First-principles data

Formula  Symmetry  Case  Method  Remark  Result
MoO2  Pa-3, no. 205  +3.6% [001]/[110] shear strain  r2SCAN-L  -  density of states within about 0.4 eV of the Fermi level 0.265 states/eV per atom; spin polarisation near the Fermi level 88.40 %; largest spin moment on one atom 1.980 μB
WTa5C6  C2/m, no. 12  -  r²SCAN  -  density of states within about 0.4 eV of the Fermi level 0.328 states/eV per atom
Y4LaSe5  R-3m, no. 166  neutral selenium vacancy defect (site 2 of 3), periodic cell with 30 atoms  r²SCAN  -  density of states within about 0.4 eV of the Fermi level 0.521 states/eV per atom
Ti6CO2  Pnnm, no. 58  neutral interstitial carbon, periodic cell with 36 atoms  HSE12s  doubtful: a label or description may not fit the structure that was computed  density of states within about 0.4 eV of the Fermi level 0.441 states/eV per atom
Al2NiCuRh2  Cmcm, no. 63  -  MVS  -  density of states within about 0.4 eV of the Fermi level 0.545 states/eV per atom
ReTaSi  P31m, no. 157  titanium dopant on a tantalum site, 1/9 substitution  r²SCAN  -  density of states within about 0.4 eV of the Fermi level 0.525 states/eV per atom
SnCuScSe2Te  Cmcm, no. 63  gallium dopant on a tin site, 1/6 substitution  HSE06  -  density of states within about 0.4 eV of the Fermi level 0.137 states/eV per atom
trigonal BaSi2  P-3m1, no. 164  -  AM05  -  density of states within about 0.4 eV of the Fermi level 0.324 states/eV per atom
FeMn3Ti4  P4/mmm, no. 123  -  r²SCAN  doubtful  density of states within about 0.4 eV of the Fermi level 0.836 states/eV per atom; spin polarisation near the Fermi level -61.41 %; largest spin moment on one atom 2.245 μB
ScGe2BiSe5  P3m1, no. 156  silver dopant on a germanium site (site 2 of 2), 1/8 substitution  rVV10  -  density of states within about 0.4 eV of the Fermi level 0.186 states/eV per atom
Ti4Nb3N7  C2/m  neutral Ti vacancy (site 2 of 2), 42-atom cell  HISS  -  density of states within about 0.4 eV of the Fermi level 0.243 states/eV per atom
PdRuSc2  P4/mmm, no. 123  -  r2SCAN+SOC  -  density of states within about 0.4 eV of the Fermi level 0.337 states/eV per atom
Cr2WV  P4/mmm, no. 123  -  TASK  -  density of states within about 0.4 eV of the Fermi level 0.562 states/eV per atom
Sn2Rh  Cmce, no. 64  +1% uniaxial strain parallel to [100]  GGA-PBEsol  doubtful: the average over energy may be far from the value at the Fermi level itself, and can even change the other way  density of states within about 0.4 eV of the Fermi level 0.377 states/eV per atom
HfRuSi  P-6m2  -  HSE06  -  density of states within about 0.4 eV of the Fermi level 0.458 states/eV per atom; highest zone-centre vibration of the computed cell 358.1 cm⁻¹
ZnAg2Cu3  Cmmm, no. 65  -  GGA-PBEsol  -  density of states within about 0.4 eV of the Fermi level 0.288 states/eV per atom
Sn2TiHfSe8  P-1, no. 2  -  r2SCAN+D3(BJ)  doubtful: the average over energy may be far from the value at the Fermi level itself, and can even change the other way  density of states within about 0.4 eV of the Fermi level 0.264 states/eV per atom
CaTaNbIr3  I4/mmm  -  HSE06  -  density of states within about 0.4 eV of the Fermi level 0.566 states/eV per atom
YPd6Ga4  P-6m2  neutral Y-on-Pd antisite (4-fold site), 33-atom cell  GGA-PBEsol  -  density of states within about 0.4 eV of the Fermi level 0.404 states/eV per atom
Fe3Pd13  Amm2  Ag substituting for Pd (site 3 of 7), 1 in 26  GGA-PBEsol  -  density of states within about 0.4 eV of the Fermi level 0.944 states/eV per atom; spin polarisation near the Fermi level -35.74 %; largest spin moment on one atom 3.317 μB
Cu6La2P3  P31m, no. 157  neutral interstitial lanthanum, periodic cell with 33 atoms  BEEF-vdW  -  density of states within about 0.4 eV of the Fermi level 0.345 states/eV per atom
In2Pd  I4/mcm, no. 140  neutral palladium vacancy defect, periodic cell with 24 atoms  LDA  -  density of states within about 0.4 eV of the Fermi level 0.438 states/eV per atom
TiAl  P3m1  Nb substituting for Ti (site 1 of 5), 1 in 20  HSE06  -  density of states within about 0.4 eV of the Fermi level 0.623 states/eV per atom
CuRuSrO5  C2/c, no. 15  -  r2SCAN+SOC  -  density of states within about 0.4 eV of the Fermi level 0.648 states/eV per atom